Calculated properties

r2SCAN+rVV10 run on C₁₀H₈Cl₂HgN₂S₂ (#15) finished: E_form = -0.1 eV/atom